Calculations on Rb3YNb2O8 (P-3m1) with G0W0@r2SCAN yield a calculated direct–fundamental quasiparticle gap difference (G₀W₀, electron–hole interaction neglected) of 0.08 eV.

Calculations on CaCuZn (Pnma) with DFT-r2SCAN yield a Ca-3d N(EF) per eV per Ca atom of 0.57, a Cu-3d N(EF) per eV per Cu atom of 0.067 and a Zn-3d N(EF) per eV per Zn atom of 0.006.